tetragonal ordered Ta₀.₈Nb₀.₂Mo in P4/mmm by r2SCAN meta-GGA -> width of the energy range where the principal components of Re ε differ in sign 0.00 eV, mean imaginary dielectric constant ε₂ due to interband transitions at wavelengths of 800 to 2500 nm 30
tetragonal LaIrPdGe₂ in P4/nmm by r2SCAN meta-GGA -> width of the energy range where the principal components of Re ε differ in sign 0.00 eV, mean imaginary dielectric constant ε₂ due to interband transitions at wavelengths of 800 to 2500 nm 41
hexagonal Li₂Ni₁₂P₇ in P6̄ by r2SCAN meta-GGA -> width of the energy range where the principal components of Re ε differ in sign 0.00 eV, mean imaginary dielectric constant ε₂ due to interband transitions at wavelengths of 800 to 2500 nm 40
rhombohedral Mg₂Au₄ZnAl in R3̄m by r2SCAN meta-GGA -> width of the energy range where the principal components of Re ε differ in sign 0.00 eV, mean imaginary dielectric constant ε₂ due to interband transitions at wavelengths of 800 to 2500 nm 28
rhombohedral Na₆PdAu₂ in R3̄m by r2SCAN meta-GGA -> width of the energy range where the principal components of Re ε differ in sign 0.00 eV, mean imaginary dielectric constant ε₂ due to interband transitions at wavelengths of 800 to 2500 nm 19
tetragonal SrCoSn₃ in I4mm by r2SCAN meta-GGA -> width of the energy range where the principal components of Re ε differ in sign 0.00 eV, mean imaginary dielectric constant ε₂ due to interband transitions at wavelengths of 800 to 2500 nm 35
YAu4Al3 in P4/mmm by r2SCAN meta-GGA -> width of the energy range where the principal components of Re ε differ in sign 0.00 eV, mean imaginary dielectric constant ε₂ due to interband transitions at wavelengths of 800 to 2500 nm 41
MoRh6Ir2 in C2/m by r2SCAN meta-GGA -> width of the energy range where the principal components of Re ε differ in sign 0.00 eV, mean imaginary dielectric constant ε₂ due to interband transitions at wavelengths of 800 to 2500 nm 111
CaRhZn in Pnma by r2SCAN meta-GGA -> width of the energy range where the principal components of Re ε differ in sign 0.00 eV, mean imaginary dielectric constant ε₂ due to interband transitions at wavelengths of 800 to 2500 nm 30
monoclinic Ca₈Pd₂Al in C2/m by r2SCAN meta-GGA -> width of the energy range where the principal components of Re ε differ in sign 0.00 eV, mean imaginary dielectric constant ε₂ due to interband transitions at wavelengths of 800 to 2500 nm 35
Ca2Pd2Pt2As3 in I-4m2 by r2SCAN meta-GGA -> width of the energy range where the principal components of Re ε differ in sign 0.14 eV, mean imaginary dielectric constant ε₂ due to interband transitions at wavelengths of 800 to 2500 nm 22
rhombohedral AuIn₂Te in R3̄m by r2SCAN+rVV10 -> width of the energy range where the principal components of Re ε differ in sign 0.00 eV, mean imaginary dielectric constant ε₂ due to interband transitions at wavelengths of 800 to 2500 nm 44
La2PtSi in Amm2 by r2SCAN meta-GGA -> width of the energy range where the principal components of Re ε differ in sign 0.00 eV, mean imaginary dielectric constant ε₂ due to interband transitions at wavelengths of 800 to 2500 nm 34
trigonal Ca₃Pd₂Zn₂As₄ in P3̄m1 by r2SCAN meta-GGA -> width of the energy range where the principal components of Re ε differ in sign 0.41 eV, mean imaginary dielectric constant ε₂ due to interband transitions at wavelengths of 800 to 2500 nm 5.9
tetragonal Ca₅Ni₃ in I4/mcm by r2SCAN meta-GGA -> width of the energy range where the principal components of Re ε differ in sign 0.00 eV, mean imaginary dielectric constant ε₂ due to interband transitions at wavelengths of 800 to 2500 nm 33
tetragonal Sr₂RuPdN in P4/mmm by r2SCAN meta-GGA -> width of the energy range where the principal components of Re ε differ in sign 0.00 eV, mean imaginary dielectric constant ε₂ due to interband transitions at wavelengths of 800 to 2500 nm 27
orthorhombic FeCuZn₄ in Cmmm by r2SCAN meta-GGA -> width of the energy range where the principal components of Re ε differ in sign 0.00 eV, mean imaginary dielectric constant ε₂ due to interband transitions at wavelengths of 800 to 2500 nm 19
monoclinic Y₃Ni₂Ge₄ in C2/m by r2SCAN meta-GGA -> width of the energy range where the principal components of Re ε differ in sign 0.00 eV, mean imaginary dielectric constant ε₂ due to interband transitions at wavelengths of 800 to 2500 nm 31
tetragonal ThPd₅Cu₂ in I4/mmm by r2SCAN meta-GGA -> width of the energy range where the principal components of Re ε differ in sign 0.00 eV, mean imaginary dielectric constant ε₂ due to interband transitions at wavelengths of 800 to 2500 nm 36
tetragonal TaNi₂Zn in P4/mmm by r2SCAN meta-GGA -> width of the energy range where the principal components of Re ε differ in sign 0.00 eV, mean imaginary dielectric constant ε₂ due to interband transitions at wavelengths of 800 to 2500 nm 39
Y3Pt5Si in Imma by r2SCAN meta-GGA -> width of the energy range where the principal components of Re ε differ in sign 0.00 eV, mean imaginary dielectric constant ε₂ due to interband transitions at wavelengths of 800 to 2500 nm 40
YScCu2 in P4/mmm by r2SCAN meta-GGA -> width of the energy range where the principal components of Re ε differ in sign 0.00 eV, mean imaginary dielectric constant ε₂ due to interband transitions at wavelengths of 800 to 2500 nm 33
rhombohedral Ca₄Ga₃ in R3̄m by r2SCAN meta-GGA -> width of the energy range where the principal components of Re ε differ in sign 0.00 eV, mean imaginary dielectric constant ε₂ due to interband transitions at wavelengths of 800 to 2500 nm 35
orthorhombic CaIrInGa in Cmc2₁ by r2SCAN meta-GGA -> width of the energy range where the principal components of Re ε differ in sign 0.00 eV, mean imaginary dielectric constant ε₂ due to interband transitions at wavelengths of 800 to 2500 nm 26